First-principles data

Crystal  Symmetry  Theory  Result
Y3Pd3In2Sn  Amm2, #38  r²SCAN  ΔE_hull 0.0 meV/atom; cohesive energy per atom 4.57 eV per atom; electronic DOS g(EF) 0.52 per eV per atom; band-structure Sommerfeld coefficient γ_band 10.89 mJ/(mol K²); calculated density 7.95 g/cm3; formation energy with SOC -0.933 eV per atom
RhPd5In6  Cmmm  r²SCAN  ΔE_hull 15 meV/atom; cohesive energy per atom 3.91 eV per atom; electronic DOS g(EF) 0.36 per eV per atom; band-structure Sommerfeld coefficient γ_band 10.1 mJ/(mol K²); calculated density 10.61 g/cm3
YRh2Ge  P63/mmc, #194  r²SCAN  ΔE_hull 0.0 meV/atom; cohesive energy per atom 5.65 eV per atom; electronic DOS g(EF) 0.31 per eV per atom; band-structure Sommerfeld coefficient γ_band 2.92 mJ/(mol K²); calculated density 8.90 g/cm3
La4RhSe2S  P2/m, #10  r2SCAN+rVV10  ΔE_hull 45 meV/atom; cohesive energy per atom 5.81 eV per atom; electronic DOS g(EF) 0.69 per eV per atom; band-structure Sommerfeld coefficient γ_band 13.04 mJ/(mol K²); calculated density 6.45 g/cm3
YAuZn4  P-6m2, #187  r²SCAN  ΔE_hull 17 meV/atom; cohesive energy per atom 2.67 eV per atom; electronic DOS g(EF) 0.33 per eV per atom; band-structure Sommerfeld coefficient γ_band 4.68 mJ/(mol K²); calculated density 8.77 g/cm3; formation energy with SOC -0.445 eV per atom
Sr4MgIn  P4/mmm  r²SCAN  ΔE_hull 49 meV/atom; cohesive energy per atom 2.09 eV per atom; electronic DOS g(EF) 0.58 per eV per atom; band-structure Sommerfeld coefficient γ_band 8.22 mJ/(mol K²); calculated density 3.22 g/cm3
CaCu3Co4O12  Im-3, #204  r²SCAN  ΔE_hull 12 meV/atom; cohesive energy per atom 4.60 eV per atom; electronic DOS g(EF) 0.48 per eV per atom; band-structure Sommerfeld coefficient γ_band 22.6 mJ/(mol K²); calculated density 6.21 g/cm3
ZrVSn  P4/nmm, #129  r²SCAN  ΔE_hull 64 meV/atom; cohesive energy per atom 4.93 eV per atom; electronic DOS g(EF) 0.50 per eV per atom; band-structure Sommerfeld coefficient γ_band 3.51 mJ/(mol K²); calculated density 7.22 g/cm3; formation energy with SOC -0.388 eV per atom
Cs3CaCe2S6  C2/m, #12  r2SCAN+rVV10  ΔE_hull 0.0 meV/atom; cohesive energy per atom 4.69 eV per atom; electronic DOS g(EF) 0.90 per eV per atom; band-structure Sommerfeld coefficient γ_band 25.4 mJ/(mol K²); calculated density 4.17 g/cm3
GdIrGe  Pnma  r²SCAN  ΔE_hull 0.0 meV/atom; cohesive energy per atom 5.95 eV per atom; electronic DOS g(EF) 0.39 per eV per atom; band-structure Sommerfeld coefficient γ_band 2.76 mJ/(mol K²); calculated density 12.27 g/cm3; formation energy with SOC -0.938 eV per atom
Y2Ta2C3  C2/m, #12  r²SCAN  ΔE_hull 1 meV/atom; cohesive energy per atom 7.33 eV per atom; electronic DOS g(EF) 0.43 per eV per atom; band-structure Sommerfeld coefficient γ_band 7.07 mJ/(mol K²); calculated density 8.78 g/cm3; formation energy with SOC -0.614 eV per atom
Ca5(PO4)3  P63/m, #176  r²SCAN  ΔE_hull 39 meV/atom; cohesive energy per atom 5.81 eV per atom; electronic DOS g(EF) 0.05 per eV per atom; band-structure Sommerfeld coefficient γ_band 2.4 mJ/(mol K²); calculated density 3.04 g/cm3